We ran r2SCAN+D3(BJ)-ATM on neutral P on the In site (P_In) (site 4 of 6) in In6Al2P7Sb (space group R3m, rhombohedral) (relative to the pure elements, supercell of 48 atoms) and found that its formation energy is 1.07 eV. We ran DFT-r2SCAN on a neutral vacant In site (Va_In) in YbIn3 (space group Pm-3m, cubic) (In-rich growth conditions) and found that its formation energy is 1.15 eV. We ran r2SCAN+rVV10 on a neutral vacant S site (Va_S) (site 4 of 4) in W3MoS4Se2Te2 (space group P3m1, trigonal) (relative to the pure elements, supercell of 36 atoms) and found that its formation energy is 3.98 eV. When a neutral vacant La site (Va_La) in La2Pt3AgSn4 (space group P-4m2, tetragonal) (relative to the pure elements, supercell of 30 atoms) is calculated with DFT-HSE06 (remark: doubtful: it includes the strain energy of another functional's geometry), the formation energy is 4.58 eV. We ran PET-MAD-S 1.6 (machine-learned potential) on a neutral vacant La site (Va_La) in CsCl-type LaTl (32-atom cell, La-rich growth conditions) and found that its formation energy is 1.57 eV. We ran DFT-r2SCAN on a neutral vacant Ba site (Va_Ba) in Ba2Zn2F9 (space group Pnma, orthorhombic) (Wyckoff position 4c at (0.04, 0.25, 0.22), Ba-rich limit) and found that its formation energy is 13.66 eV. When a neutral vacant S site (Va_S) in Tm5SiS5 (space group C2/m, monoclinic) (S-rich growth conditions) is calculated with DFT-r2SCAN, the formation energy is 5.06 eV. We ran PET-MAD-S 1.6+D3(BJ) (machine-learned potential) on a neutral Ca-on-Mg antisite in Ca2MgSbBi (space group Cmc21) (30-atom cell, from the pure elements) and found that its formation energy is -0.27 eV. We ran PET-OMat-S (machine-learned potential) on a neutral Ni vacancy (site 1 of 5) in FeNi5 (space group Amm2) (36-atom cell, Fe-rich) and found that its formation energy is 1.45 eV. We ran DFT-PBEsol on neutral N at an interstitial site (N_i) in Sc6ZnAl5 (space group Cmmm, orthorhombic) (relative to the pure elements, supercell of 36 atoms) and found that its formation energy is -2.89 eV. When neutral Li at an interstitial site (Li_i) in hexacyanocobaltic acid (CoC6N6H3) (space group P-31m, trigonal) (relative to the pure elements, supercell of 32 atoms) is calculated with SevenNet-0 (machine-learned potential), the formation energy is -3.30 eV. When a neutral Sn vacancy (site 2 of 2) in HfZrSn2S8 (space group P2/m) (24-atom cell, from the pure elements) is calculated with rVV10, the formation energy is 4.15 eV. We ran DFT-r2SCAN on a neutral vacant O site (Va_O) in glaserite-type Rb3NaRu2O8 (O-rich growth conditions) and found that its formation energy is 2.12 eV. We ran DFT-HSE06 on a neutral vacant Nb site (Va_Nb) (site 1 of 3) in Nb5Ru (space group P4/mmm, tetragonal) (24-atom cell, Nb-rich growth conditions) (remark: doubtful: it includes the strain energy of another functional's geometry) and found that its formation energy is 3.53 eV. When a neutral F vacancy (site 3 of 3) in PdAg2F5 (space group P-1) (32-atom cell, from the pure elements) is calculated with r2SCAN+D3(BJ)-ATM, the formation energy is 2.77 eV. When a neutral vacant Pd site (Va_Pd) in PdCuTe4 (space group P2/m, monoclinic) (relative to the pure elements, supercell of 24 atoms) is calculated with DFT-HSE06 (remark: doubtful: it includes the strain energy of another functional's geometry), the formation energy is 2.09 eV. When a neutral vacant Mo site (Va_Mo) in tetragonal dimolybdenum nitride (Mo-rich growth conditions) is calculated with DFT-r2SCAN, the formation energy is 0.69 eV. When a neutral vacant Zn site (Va_Zn) (next to 7 Ca, 1 Sr and 6 Zn) in SrCa5Zn6 (space group C2/m, monoclinic) (relative to the pure elements, supercell of 36 atoms) is calculated with DFT-r2SCAN, the formation energy is 0.69 eV. We ran SevenNet-0 (machine-learned potential) on a neutral vacant Y site (Va_Y) (site 2 of 2) in CaY2HfP4 (space group P2/m, monoclinic) (relative to the pure elements, supercell of 32 atoms) and found that its formation energy is 5.73 eV. When a neutral vacant Ag site (Va_Ag) (site 2 of 2) in Pd3Ni3Ag2Sn4 (space group P2/m, monoclinic) (relative to the pure elements, supercell of 24 atoms) is calculated with DFT-HSE06 (remark: doubtful: it includes the strain energy of another functional's geometry), the formation energy is 0.57 eV. We ran r2SCAN+rVV10 on a neutral vacant Gd site (Va_Gd) in gadolinium oxybromide (GdOBr) (space group P4/nmm, tetragonal) (Gd-rich growth conditions) and found that its formation energy is 13.40 eV. When neutral B at an interstitial site (B_i) in Ti2InN (space group R3m, rhombohedral) (relative to the pure elements, supercell of 28 atoms) is calculated with SevenNet-l3i5 (machine-learned potential), the formation energy is 1.17 eV. When neutral Ga on the Fe site (Ga_Fe) in FeCoGaSi (space group F-43m, cubic) (relative to the pure elements, supercell of 32 atoms) is calculated with MACE-MPA-0 (machine-learned potential), the formation energy is 2.41 eV. We ran DFT-PBEsol on a neutral vacant Sr site (Va_Sr) in cesium strontium fluoride (CsSrF3) (space group P4/mbm, tetragonal) (relative to the pure elements, supercell of 30 atoms) and found that its formation energy is 13.21 eV.